Calculated properties

* trigonal Dy2O2Se in P-3m1: DFT-r2SCAN (remark: 4f moments left out) magnetic moment 0.00 Bohr magnetons per atom
* Mn3Ti3Sb2O16 in P1: r²SCAN+U shear modulus μ 61.5 GPa, Young's modulus (Y) 160 GPa, negative ratio of transverse to axial strain 0.30, ρ 4.78 g/cm3, bulk modulus under hydrostatic loading 129 GPa, universal elastic anisotropy index 0.18
* monoclinic As3Se2TeY6 in C2/m: r²SCAN+rVV10 density of states at the Fermi level 0.35 per eV per atom
* 3R-Se2Ta: SCAN+rVV10 density of states within about 0.4 eV of the Fermi energy 0.627 states/eV per atom
* monoclinic strontium lanthanum tantalum oxide (Sr2LaTaO6) in P2_1/c, free carriers (electrons): r²SCAN + SOC (PF/τ)_max (300 K, abs(S) ≥ 100 μV/K) 5.2 ×10¹⁰ W/(m K² s)
* orthorhombic intermetallic Ca2Ir2Cu in Immm: PBEsol + SOC high-energy cut-off of the phonon spectrum 31 meV
* monoclinic scandium sulfide (Sc2S3) in C2/m: DFT-r2SCAN ρ 2.90 g/cm3, energy above the lowest-energy combination of other phases -122 meV/atom, cohesive energy 5.58 eV per atom; vs experiment: Sc2S3 (Fddd): cohesive energy 5.71 eV per atom (heats of formation); Sc2S3 (orthorhombic, Fddd): density 2.96 g/cm³ (powder, x-ray diffraction)
* orthorhombic intermetallic Pd6CoAl2 in Fmmm: DFT-r2SCAN (remark: doubtful) density of states within about 0.2 eV of the Fermi energy 0.706 states/eV per atom, degree of spin polarisation around EF -58.22 %